DFT results

orthorhombic LaIrS3 (Cmcm, No. 63) by DFT-r2SCAN => formation energy -1.45 eV/atom
monoclinic AuSiSb (Cc, No. 9) by r2SCAN+D4 => formation energy -0.04 eV/atom